Y$_2$SeS (space group R$\bar{3}$m) by DFT-r2SCAN -> states at the Fermi level per eV per atom of its element (Y 4d) 0.56, states at the Fermi level per eV per atom of its element (Se 4p) 0.065, states at the Fermi level per eV per atom of its element (S 3p) 0.042
WNb$_2$Cr$_3$O$_{12}$ (space group I4$_1$md) by r²SCAN+U -> spin polarisation of a current along its best direction 0.00 %, largest altermagnetic splitting 0.00 eV, mean altermagnetic splitting 0.000 eV, lead of the best altermagnetic order over the best other -8.4 meV per magnetic atom
cubic ZnSe (100)/tetragonal Cu$_2$ZnGeSe$_4$ (001) interface by r²SCAN+rVV10 -> work of separation 1.13 J/m², shortest distance across 2.37 Å, interface dipole 0.608 eV
ZnTi$_2$Hf$_3$ (space group Cmmm) by DFT-r2SCAN -> field gradient Vzz (Ti) 0.44 ×10²¹ V/m², field gradient's asymmetry (Ti) 0.31, quadrupole coupling size (Ti) 2.65 MHz, highest NQR line (Ti) 0.562 MHz, field gradient Vzz (Zn) 2.28 ×10²¹ V/m², field gradient's asymmetry (Zn) 0.83
Tl$_2$PdCl$_6$ (110) surface (space group Fm$\bar{3}$m), t$_{film}$ = 13.7 Å by DFT-HSE06 -> surface energy 0.07 J/m²
cesium fluorosulfate (space group P2$_1$/c) by DFT-r2SCAN -> elastic constant (C11) 35.3 GPa, elastic constant (C12) 13.0 GPa, elastic constant (C13) 12.1 GPa, elastic constant (C22) 32.9 GPa, elastic constant (C23) 8.4 GPa, elastic constant (C33) 26.3 GPa
Pb$_2$HgMg$_6$ (space group P$\bar{6}$2m) by DFT-r2SCAN -> unscreened plasma energy of free electrons 4.64 eV, least unscreened plasma energy over polarisations 2.42 eV, lowest plasmon 11.28 eV, plasmonic quality −ε1/ε2 at 633 nm 0.19, sunlight absorbed by an opaque piece 32 %, daylight through a 10 nm film 10 %
ZnSr$_2$AsN (space group P2$_1$/m), evaluated at temperature T = 600 K by DFT-r2SCAN -> lattice thermal conductivity 1.9 W/(m K), isotopically pure lattice thermal conductivity 1.9 W/(m K), lattice thermal conductivity in 100 nm grains 1.5 W/(m K), lattice thermal diffusivity 1.0 mm²/s, isochoric heat capacity 1.79 MJ/(m³ K), heat capacity weighted anharmonic linewidth percent of frequency 3.8
yttrium chromite (space group Pnma) by DFT-r2SCAN -> shear modulus 106 GPa, Young's modulus 271 GPa
orthorhombic dysprosium aluminate, conduction-band electrons by r²SCAN + SOC -> Seebeck coefficient at 300 K (doping 1e+18 per cm³) -617 μV/K, Seebeck coefficient at 300 K (doping 1e+19 per cm³) -419 μV/K, Seebeck coefficient at 300 K (doping 1e+20 per cm³) -222 μV/K, Seebeck coefficient at 300 K (doping 1e+21 per cm³) -58 μV/K
ScBa$_3$SbTeS$_3$ (12$\bar{3}$0) surface (space group P$\bar{3}$) by r²SCAN+rVV10 -> surface energy 0.71 J/m²
V$_5$Ti$_3$Li$_4$O$_{16}$ (space group P1) by r²SCAN+U -> nearest neighbours (Li–O) 1.75 Å, nearest neighbours (V–O) 1.89 Å, nearest neighbours (Ti–O) 1.90 Å